Computed values

At the r²SCAN level, Zn2RhTi [Pmmn] shows a mean atoms-in-molecules (AIM) charge on Ti of 1.42 e, a mean atoms-in-molecules (AIM) charge on Rh of -1.17 e and a mean atoms-in-molecules (AIM) charge on Zn of -0.12 e.